First-principles data

When tetragonal ordered AlP0.4As0.6 (space group I-4m2) is calculated with GFN1-xTB (tight binding), the lowest q = 0 optical phonon frequency ν_opt (minus sign if imaginary) is 53.68 1/cm.
We ran r²SCAN+D3(BJ) on SnH2F2 (space group C2/c) and found that its density ρ is 4.247 g/cm^3, its avg. NN distance rNN is 1.839 Å, its c-axis length is 6.900 Å and its β (conventional cell) is 103.6 deg.
We ran r²SCAN on monoclinic Sc3Zn4In2 (space group C2/m) and found that its E_f is -0.44 eV/atom.
We ran HSE on the (101) surface of tetragonal HgBeSe2 (space group I-42d) (outermost layer a half-occupied layer of Hg, subsurface Se, from the bulk band edges) and found that its surface ionization energy is 6.15 eV.
We ran r²SCAN on the (100) surface of fcc indium (outermost layer In, subsurface In) and found that its outward displacement of the outermost In atoms relative to the slab centre is -0.12 Å.
When Ba2MgSbAs (space group Cmc21) (at 300 K) is calculated with r²SCAN+rVV10, the cubic anharmonic force as a percentage of the harmonic force at classical thermal displacements is 18, the 4ph percentage of the scattering rate of heat-carrying modes is 8 and the tunnelling contribution as a percentage of thermal conductivity is 6.
We ran r²SCAN with HSE06 band edges on Li incorporated on the Sr sublattice in tetragonal strontium magnesium molybdate (remark: further charges may be stable) and found that its unpaired-electron count n_unp at a net charge of +2 is 1 and its unpaired-electron count n_unp at a net charge of -1 is 0.00.
When trigonal YHgTc2O8 (space group P-3m1) is calculated with r²SCAN+rVV10, the density of electronic states at εF is 0.38 per eV per atom.
When C2H2Cl2N2PbS2 (space group P212121) is calculated with r²SCAN+rVV10, the E above hull is 212 meV/atom, the cohesive energy is 4.10 eV/atom, the density ρ is 3.53 g/cm^3 and the ΔHf (incl. SOC) is -0.289 eV/atom.
We ran r²SCAN on Ca2AlTiSi2O9F (space group P1) and found that its largest longitudinal piezoelectric stress constant is 0.28 C m⁻², its effective d33 along the optimum direction is 1.7 pC/N, its maximum shear piezoelectric charge constant is 2.1 pC/N, its hydrostatic piezoelectric strain coefficient (magnitude) is 1.1 pC/N, its maximum longitudinal piezoelectric voltage coefficient g33* is 13.0 mV m/N and its max. coupling kt² is 0.3 %.
We ran PBEsol+DMFT on orthorhombic MnCoB2 (space group Pmc21) and found that its highest long-lived on-site d-electron moment in the paramagnetic (PM) phase is 0.946 μ_B, its maximum equal-time d-shell moment is 2.099 μ_B and its quasiparticle mass enhancement is 1.867.
When tetragonal VRhPtZn (space group P4mm) is calculated with r²SCAN, the ε1 at 633 nm is -3.3 and the imaginary part of the dielectric function at 633 nm is 31.
We ran SCAN0 on tetragonal Si2ClF5 (space group I4mm) and found that its calculated band gap is 6.36 eV.
When conduction-band electrons in hexagonal KTl (space group P63/mmc) is calculated with HSE06 + spin-orbit coupling, the 600 K Seebeck coefficient when doped to 1e+18 carriers per cubic centimeter is 10 μV/K, the 600 K Seebeck coefficient when doped to 1e+19 carriers per cubic centimeter is -7 μV/K, the 600 K Seebeck coefficient when doped to 1e+20 carriers per cubic centimeter is -117 μV/K and the 600 K Seebeck coefficient when doped to 1e+21 carriers per cubic centimeter is -102 μV/K.
When IrTe7Br7 (space group P-1) is calculated with r²SCAN+rVV10, the mean Ir Bader volume is 20.2 Å3, the mean Te Bader volume is 28.6 Å3 and the mean Br Bader volume is 34.9 Å3.
When monoclinic Cs4RuO4 (space group C2/m) is calculated with r²SCAN+rVV10, the bulk modulus divided by modulus of rigidity is 2.44, the longitudinal wave velocity is 3.03 km/s, the S-wave velocity VS is 1.56 km/s, the Debye sound velocity vD is 1.75 km/s, the θD is 181 K and the minimum lattice thermal conductivity is 0.41 W/mK.